Calculated properties

crystal & symmetry & case & theory & remark & result \\
\hline
cubic LiScIrSb & F-43m & - & r2SCAN + spin-orbit coupling & - & SOC-induced valence-band spin splitting 29 meV; magnitude of the conduction-band spin splitting 0.00 meV \\
orthorhombic ZnAlAsSe & Pmm2 & - & r2SCAN & - & ρ 4.48 g cm⁻³; E_coh 3.31 eV per atom \\
Sr3Ir2As4 & C2/m & - & r2SCAN & metallic, and in good metals electrons carry most of the heat & bulk/shear modulus ratio 1.79; longitudinal wave velocity 3.44 km s⁻¹; sound velocity vT (shear mode) 1.94 km s⁻¹; average sound velocity 2.16 km s⁻¹; θD 224 K; minimum phonon thermal conductivity 0.49 W/(m·K) \\
tetragonal Ba7ZnBi2O2 & I4/mmm & - & r2SCAN+rVV10 & - & on-site magnetic moment m_Zn 0.51 μ_B \\
tetragonal SrAg2Sb2 & P4/nmm & - & r2SCAN+rVV10 & - & Sr-site Vzz 2.25 ×10²¹ V/m²; quadrupole asymmetry parameter for strontium 0.00; magnitude of CQ(Sr) 16.6 MHz; frequency of the uppermost Sr NQR line 2.76 MHz \\
orthorhombic GaIrS & Pmn21 & - & r2SCAN & - & bulk/shear modulus ratio 1.59; longitudinal wave velocity 5.12 km s⁻¹; sound velocity vT (shear mode) 3.00 km s⁻¹; average sound velocity 3.33 km s⁻¹; θD 391 K; minimum phonon thermal conductivity 0.96 W/(m·K) \\
TaW2Ru & Fm-3m & - & PET-MAD-S 1.6 (machine-learned potential) & without LO-TO splitting & highest-frequency Γ mode without LO–TO splitting 203 cm^-1 \\
C12H8Cl2FeN4 & P21/c & (010) surface, ending in N over H, CH, N and C and, on the other side, ending in Cl over Fe & r2SCAN+rVV10 & - & avg. surface energy γs 0.30 J/m²; unoccupied surface-state depth (Ec − Ess) 0.13 eV; mean tensile surface stress τ (in-plane average) 0.1 N/m \\